Mn$_{2}$SiO$_{6}$ (space group C2/m, No. 12) by r²SCAN+U => maximum on-site magnetic moment 2.59 μB, magnetisation μ$_{0M}$ 0.00 T, energy of the lowest non-ferromagnetic order relative to the ferromagnetic state -4 meV per magnetic atom
Ti$_{3}$Co$_{4}$Cu (space group P4/mmm, No. 123) by DFT (r2SCAN) (remark: the magnetic order is undecided) => maximum on-site magnetic moment 1.38 μB, magnetisation μ$_{0M}$ 0.18 T, absolute spin polarisation at the Fermi level 57 %, energy of the lowest non-ferromagnetic order relative to the ferromagnetic state -42 meV per magnetic atom
half-Heusler CoMnTe by DFT (r2SCAN) => maximum on-site magnetic moment 3.75 μB, magnetisation μ$_{0M}$ 0.93 T, absolute spin polarisation at the Fermi level 100 %, energy of the lowest non-ferromagnetic order relative to the ferromagnetic state 34 meV per magnetic atom
UNiAs$_{2}$ (space group P4/nmm, No. 129) by DFT (r2SCAN) => maximum on-site magnetic moment 2.18 μB, magnetisation μ$_{0M}$ 0.00 T, absolute spin polarisation at the Fermi level 0.00 %, energy of the lowest non-ferromagnetic order relative to the ferromagnetic state -12 meV per magnetic atom
Ti3Fe5ZnSn3 (space group P3m1) by r²SCAN+rVV10 => maximum on-site magnetic moment 2.08 μB, magnetisation μ$_{0M}$ 0.00 T, absolute spin polarisation at the Fermi level 0.00 %
Y$_{2}$Fe$_{3}$Si$_{4}$ (space group Cmcm, No. 63) by DFT (r2SCAN) => maximum on-site magnetic moment 2.63 μB, energy of the lowest non-ferromagnetic order relative to the ferromagnetic state -43.9 meV per magnetic atom
Ba$_{4}$CaMnSi$_{8}$B$_{4}$O$_{28}$ (space group Fmm2, No. 42) by PBE0 (remark: the magnetic order is undecided) => maximum on-site magnetic moment 4.32 μB, magnetisation μ$_{0M}$ 0.10 T
zincochromite (ZnCr$_{2}$O$_{4}$) by DFT (r2SCAN) => maximum on-site magnetic moment 2.40 μB, magnetisation μ$_{0M}$ 0.00 T, energy of the lowest non-ferromagnetic order relative to the ferromagnetic state -38 meV per magnetic atom